| Formula | Symmetry | System | Method | Result |
|---|---|---|---|---|
| PtSeS/W$_{0.5}$Mo$_{0.5}$Te$_2$ vdW heterojunction | - | - | r2SCAN+rVV10 | areal binding energy 16.1 meV Å⁻²; interlayer distance d 3.58 Å |
| MgCa$_5$Se$_6$ | #12 | holes | HSE06 + SOC | peak τ-scaled power factor σS²/τ at 300 K 5.6 ×10¹⁰ W/(m K² s); peak τ-scaled power factor σS²/τ at 600 K 15 ×10¹⁰ W/(m K² s); peak τ-scaled power factor σS²/τ at 900 K 27 ×10¹⁰ W/(m K² s) |
| ZrOS | P213 | Fe on Zr's site, in the growth that favours it most | r2SCAN with HSE06 band edges | defect formation enthalpy with the Fermi energy at midgap 2.22 eV |
| BaAu2Ga2 | I4/mmm | - | GGA-PBEsol | lowest zone-center optical phonon frequency (negative if imaginary) 58.90 cm⁻¹ |
| Ti2WAl3 | Cmmm | - | rev-vdW-DF2 | volume per atom 16 A^3/atom |
| Y3CuGe3 | C2/m | - | r²SCAN | unscreened free-carrier plasma energy ħω_p 1.95 eV; minimum Drude plasma frequency over polarization directions 1.68 eV; lowest plasmon energy 15.08 eV; fraction of incident sunlight absorbed by an opaque specimen 50 %; luminous transmittance T$_{lum}$ for a 10 nm thin film 26 %; spectral width of the hyperbolic regime 0.00 eV |
| β-cristobalite SiO2 | I-42d | +1.6% biaxial strain in the (001) plane, other dimensions held | non-SCC DFTB (tight binding) | strain-induced change in total energy 1.099 meV/atom; average in-plane stress (tensile positive) 0.769 GPa |
| InAu$_3$ | #139 | - | r²SCAN | bulk modulus B 128 GPa |